crystal; symmetry; case; theory; remark; result
tetragonal yttrium oxide fluoride; -; O-site N; r2SCAN with HSE06 band edges; -; "transition level above valence band (+3/+2) 1.33 eV; transition level below conduction band (+3/+2) 5.30 eV; transition level above valence band (0/-1) 2.32 eV; transition level below conduction band (0/-1) 4.32 eV"
La2NiBi4 intermetallic; No. 115; -; r2SCAN+rVV10; -; states at the Fermi level 0.51 per eV per atom
Sr7ZrB6O18; No. 148; Sr-site Li, at (0.04, 0.46, 0.32), Wyckoff 18f; DD-RSH-CAM; further charges may be stable; "transition level above valence band (0/-1) 2.50 eV; transition level below conduction band (0/-1) 5.57 eV"
Li2TlBi intermetallic; No. 194; start: HSE06; G0W0@HSE06 with spin-orbit coupling; -; "margin of the class by G0W0 0.42 eV; inversion energy by G0W0 (negative if inverted) -0.60 eV; lasting inversion energy by G0W0 -0.42 eV"
Fe3CoMn2 intermetallic; No. 123; under 10 GPa; PBEsol; doubtful; lowest optical phonon at the zone centre (negative if imaginary) 136.6 cm⁻¹
Al2IrRhCo2Mn2; No. 115; -; r²SCAN; -; net magnetic moment 1.05 μB per atom
LaSeF; P63/mmc; -; r²SCAN; -; "highest mode slope 7.2 cm-1/GPa; highest mode Gruneisen parameter 2.00; least Gruneisen parameter of modes from 50 cm-1 0.23; bulk modulus 83 GPa"
LiBi3S5; C2/m; -; r2SCAN+rVV10; -; volume 23.9 Å³ per atom
Cs2HgTcCl6 (cesium mercury technetium chloride); No. 166; -; r2SCAN+rVV10; -; volume 36.1 Å³ per atom
P42/mnm MoO2(100) on Pmc21 AlInN2(010) [wurtzite (10-10)]; -; -; r2SCAN+rVV10; -; "shortest distance across 2.07 Å; interface dipole 1.86 eV"
amorphous B64Si36 oxide; -; -; r2SCAN with HSE06's shift; a learned potential made the glass; "theoretical Tauc gap 8.09 eV; refractive index at 633 nm 1.471"
CrFeGe; Pbcm; -; r²SCAN; -; "largest atomic moment 2.93 μB; magnetisation 0.00 T; size of the spin polarisation at Fermi level 0.00 %; lead of parallel spins over the best other order -42 meV per magnetic atom"
K2SnBrI3; I4mm; -; HSE06; -; "density 3.252 g/cm³; mean distance to the nearest neighbour 3.097 Å; lattice constant a 6.200 Å; lattice constant c 17.47 Å; mean distance from the K site to its first shell of neighbours 3.956 Å"
Lu8Si5C; I-4; -; r²SCAN; -; "density 8.716 g/cm³; mean distance to the nearest neighbour 2.649 Å; lattice constant a 8.296 Å; lattice constant c 8.595 Å; mean distance from the Lu site to its first shell of neighbours 3.024 Å"
FeRh4Zn2Sn intermetallic; No. 123; -; r²SCAN; -; "interband ε2 (3 eV) 16; interband ε2 (5 eV) 6.7"
RbNiInCl6; P312; -; r²SCAN; -; formation energy -1.50 eV per atom